First-principles data

RPBE run on CoNi9 (P21), (001) surface finished: RPBE-calculated hydrogen adsorption energy ΔE_H* = -0.40 eV, RPBE Ead(OH) = -0.13 eV, DFT-RPBE adsorption energy of atomic hydrogen minus that of OH = -0.27 eV
RPBE run on IrPt3Ge4 (#11), slab: large finished: RPBE-calculated hydrogen adsorption energy ΔE_H* = -0.07 eV
RPBE run on Rh5CuIn6(11-20) surface (#164) finished: RPBE-calculated hydrogen adsorption energy ΔE_H* = -0.19 eV
RPBE run on Nb4CoSi(211) surface (#124) finished: RPBE-calculated hydrogen adsorption energy ΔE_H* = -0.89 eV, RPBE-calculated nitrogen adsorption energy ΔE_N* = -2.24 eV, DFT-RPBE ΔΔE_ads(H − N) = 1.35 eV
RPBE run on Hf10In3Sb3(10-10) surface (#189), slab: large finished: RPBE-calculated hydrogen adsorption energy ΔE_H* = -0.81 eV
RPBE run on famatinite (Cu3SbS4), (102) face finished: RPBE-calculated hydrogen adsorption energy ΔE_H* = -0.49 eV